With DFT-r2SCAN, we obtain for HfZnLa2O6 [R-3] a mean electron effective mass of 3.70 electron masses.
Calculations on BaHOBr [P6_3mc] with DFT-PBEsol yield a mean electron effective mass of 0.36 electron masses.
With vdW-DF2, we obtain for PtMnO3 [R-3] a mean electron effective mass of 2.29 electron masses.
Calculations on Cu2ZnSnS2Se2 [P1] with DFT-r2SCAN yield a mean electron effective mass of 0.08 electron masses.
With r2SCAN+D3(BJ), we obtain for BiGaCl6 [P312] (remark: doubtful) a mean electron effective mass of 0.96 electron masses.
With PBEsol+D3(BJ), we obtain for ZnCsP [P-6m2] (uniaxial [1-100] strain of -1.6%) a mean electron effective mass of 0.34 electron masses.
With SCAN+rVV10, we obtain for rubidium dichloroiodide (RbICl2) [P6_3/mmc] a mean electron effective mass of 0.97 electron masses.
With r2SCAN+rVV10, we obtain for C14H8N2S2 [P21/c] a mean electron effective mass of 3.00 electron masses.
With r2SCAN+rVV10, we obtain for HgPbAg2Cl6 [R3] a mean electron effective mass of 1.60 electron masses.
Calculations on RhPdCo2O6 [R3] with r2SCAN+U yield a mean electron effective mass of 3.20 electron masses.
Calculations on BaCo2P2O8 [R-3] with r2SCAN+U yield a mean electron effective mass of 6.60 electron masses.
Calculations on Zn3Cd3S4Se2 [P3m1] with DFT-r2SCAN yield a mean electron effective mass of 0.15 electron masses.